DFT results

[HSE06, on the structure from r2SCAN+rVV10, of the electrons alone, at long wavelengths] tetragonal ordered Mg₀.₅Cd₀.₅SiAs₂ (I-4): refractive index in HSE06 = 3.072, birefringence in HSE06 = 0.002